According to r2SCAN+rVV10, orthorhombic Ac2BiO2 in Cmce has a theoretical band gap of 0.24 eV.
According to HSE, orthorhombic La2ScSbO7 in Imma has a theoretical band gap of 4.50 eV.
According to r²SCAN, orthorhombic Fe6CoRh in Cmmm has a theoretical band gap of 0.00 eV.
According to PBEsol+D3(BJ), rhombohedral Cd2GaBiO6 in R3 (lattice fixed to that of Mg2GaBiO6) has a theoretical band gap of 0.23 eV.